Simulation summary

HfPu2Rb3S6 in C2/m
functional: r²SCAN+rVV10
convex hull distance ΔE_hull: 17 meV/atom
cohesive energy Ec: 4.78 eV per atom
electronic DOS g(EF): 0.51 per eV per atom
unrenormalized Sommerfeld coefficient γ0: 14.4 mJ/(mol K²)
mass density: 5.78 g/cm3
E_form (SOC): -1.844 eV per atom

GaFe8NbTa2 in P3m1
functional: DFT-r2SCAN
convex hull distance ΔE_hull: 76 meV/atom
cohesive energy Ec: 5.26 eV per atom
electronic DOS g(EF): 0.66 per eV per atom
unrenormalized Sommerfeld coefficient γ0: 18.7 mJ/(mol K²)
mass density: 10.14 g/cm3
E_form (SOC): -0.052 eV per atom

Tb5Si3B in P63/mcm
functional: DFT-r2SCAN
convex hull distance ΔE_hull: 166 meV/atom
electronic DOS g(EF): 0.76 per eV per atom
unrenormalized Sommerfeld coefficient γ0: 16.02 mJ/(mol K²)
mass density: 7.25 g/cm3

Rh3ScY2 in Cmmm
functional: DFT-r2SCAN
convex hull distance ΔE_hull: 30 meV/atom
cohesive energy Ec: 5.68 eV per atom
electronic DOS g(EF): 0.38 per eV per atom
unrenormalized Sommerfeld coefficient γ0: 5.46 mJ/(mol K²)
mass density: 7.82 g/cm3

Al2GaMg in P4/mmm
functional: DFT-r2SCAN
convex hull distance ΔE_hull: 86 meV/atom
cohesive energy Ec: 2.94 eV per atom
electronic DOS g(EF): 0.31 per eV per atom
unrenormalized Sommerfeld coefficient γ0: 2.96 mJ/(mol K²)
mass density: 3.57 g/cm3

AlAuCu2 in I-4m2
functional: DFT-r2SCAN
convex hull distance ΔE_hull: 7 meV/atom
cohesive energy Ec: 3.94 eV per atom
electronic DOS g(EF): 0.31 per eV per atom
unrenormalized Sommerfeld coefficient γ0: 2.92 mJ/(mol K²)
mass density: 10.7 g/cm3
E_form (SOC): -0.255 eV per atom

Sc4IrAl in F-43m
functional: DFT-r2SCAN
convex hull distance ΔE_hull: 18 meV/atom
cohesive energy Ec: 5.09 eV per atom
electronic DOS g(EF): 0.57 per eV per atom
unrenormalized Sommerfeld coefficient γ0: 8.10 mJ/(mol K²)
mass density: 5.26 g/cm3
E_form (SOC): -0.615 eV per atom

CrPd6Zn5 in Cmmm
functional: DFT-r2SCAN
convex hull distance ΔE_hull: 11 meV/atom
cohesive energy Ec: 3.46 eV per atom
electronic DOS g(EF): 0.25 per eV per atom
unrenormalized Sommerfeld coefficient γ0: 7.2 mJ/(mol K²)
mass density: 9.97 g/cm3